First-principles data

NdLiGeO4(001) surface (Pbcn) / DFT (r2SCAN) (remark: 4f levels left out) / surface ionization energy: 7.35 eV
InAl3BAs5 (R3m), (11-20) surface, 3.9 Å film / HISS / surface ionization energy: 5.97 eV
Ta2K3AsS11(110) surface (Cc), outermost layer S, subsurface KAsS, from the bulk band edges / DFT (r2SCAN) / surface ionization energy: 5.62 eV
Mg8ZnN6 (P63/mcm), (10-10) surface, ending in Mg3N2 over Mg2ZnN2, from the bulk band edges / DFT (r2SCAN) / surface ionization energy: 4.27 eV
VRbO3(120) surface (Pbcm), outermost layer 2 O, subsurface O, from the bulk band edges / DFT (r2SCAN) / surface ionization energy: 7.50 eV
AgTi4(PO4)6 (P-1), (100) surface, ending in O (out of AgO2) over O, from the bulk band edges / hybrid DFT (HSE06) / surface ionization energy: 9.33 eV
PbBrI(100) surface (Pnma), d_slab = 8.7 Å / HSEsol / surface ionization energy: 6.44 eV
ZnAs2F12 (P-1), atomically thin sheet, thickness of 2 layers / HSE06+D3 / surface ionization energy: 12.52 eV